crystal	symmetry	theory	result
SrWMoO7	P2_1/c, no. 14	r²SCAN	unit cell volume 630.4 Å³; number of atoms in the cell 40
CaMg2I6	C2/m, no. 12	PBE+D3(BJ)	volume of the conventional unit cell 638.0 Å³; number of formula units Z 2
Sc2Cr3O12 (scandium chromate)	Pbcn, no. 60	r2SCAN+rVV10	cell volume (68 atoms) 1069 Å³
CaMg3VO5	R3m	r²SCAN	unit-cell volume (hexagonal axes, 30 atoms) 306.0 Å³
ordered Mg0.25Zn0.75S	P3m1, no. 156	PBEsol	unit cell volume (8 atoms) 160.3 Å³
Y2TaNi9	P4/mmm	r²SCAN	volume of the conventional unit cell 159.1 Å³; number of formula units Z 1
PdSn4	Ccce	SevenNet-0 (machine-learned potential)	unit-cell volume (Z = 4) 497.8 Å³
PtAg2CuAl4	P3m1, no. 156	PET-OMat-S (machine-learned potential)	cell volume V 129.6 Å³; number of atoms in the cell 8; volume per atom 16.20 Å³
Ga2TeSe	R3m	r2SCAN+rVV10	unit cell volume (hexagonal axes, 12 atoms) 329.4 Å³
FeCo2Sb	I4/mmm, no. 139	SevenNet-l3i5 (machine-learned potential)	volume of the unit cell 106.6 Å³; number of formula units Z 2
BaSeBr	Immm, no. 71	SevenNet-0 (machine-learned potential)	cell volume V (Z = 4) 450.1 Å³; volume per atom 37.51 Å³
B3 aluminum phosphide	-	GFN1-xTB (tight binding)	unit-cell volume (8 atoms) 172.0 Å³
Ga2AlP2As	P3m1	r²SCAN	unit-cell volume (Z = 1) 126.9 Å³
Co3NiSi4	R3	LDA	cell volume (hexagonal axes) 251.3 Å³; number of atoms in the cell 24
chalcopyrite ZnGeAs2	I-42d	HSE06	cell volume V (16 atoms) 363.4 Å³
Ga2AlNAs2	Cm, no. 8	PET-OMat-S (machine-learned potential)	cell volume 226.1 Å³; number of formula units Z 2
β-mercury sulfide	-	r²SCAN	unit-cell volume (Z = 4) 208.3 Å³; volume per atom 26.04 Å³
BiSbP2S2	P1, no. 1	r2SCAN+D3(BJ)	volume of the conventional unit cell (6 atoms) 160.1 Å³
Na2ThP2	P-3m1, no. 164	r²SCAN	volume of the conventional unit cell (Z = 1) 122.9 Å³
antifluorite Na2Se	Fm-3m	optB86b-vdW	unit cell volume (Z = 4) 314.4 Å³; volume per atom 26.20 Å³
spinel nickel germanate	-	PBE+U	unit-cell volume (Z = 8) 574.6 Å³; volume per atom 10.26 Å³
Mo9Ni7P6	P-1	r²SCAN	cell volume (22 atoms) 276.1 Å³
Sn2GeO3	C2/c, no. 15	SevenNet-0 (machine-learned potential)	unit cell volume 375.3 Å³; number of formula units Z 4; volume per atom 15.64 Å³
Cs2CdGeCl6	Fm-3m, no. 225	HSE12	unit cell volume (Z = 4) 1187 Å³
Fe5Ga2Si	C2/m	r²SCAN	volume of the conventional unit cell 197.6 Å³; number of atoms in the cell 16
LuFeCo	Imma	r²SCAN	cell volume V 183.0 Å³; number of atoms in the cell 12
Pb4SSeTe2	R3m, no. 160	PBEsol	unit cell volume (hexagonal axes) 721.3 Å³; number of formula units Z 3
NbFe4Co	F-43m	PBEsol	unit cell volume 282.0 Å³; number of atoms in the cell 24; volume per atom 11.75 Å³
In3PSb2	I-4m2, no. 119	MACE-MPA-0 (machine-learned potential)	cell volume V 391.6 Å³; number of formula units Z 2; volume per atom 32.64 Å³
In3O4I	P4/mmm, no. 123	PBEsol	volume of the conventional unit cell (Z = 1) 132.2 Å³
HfZr2Au3Ag3Zn3	Imm2, no. 44	PBEsol	unit cell volume (24 atoms) 411.7 Å³
Ta5Tl3	Cmmm, no. 65	PBEsol	cell volume V 304.3 Å³; number of atoms in the cell 16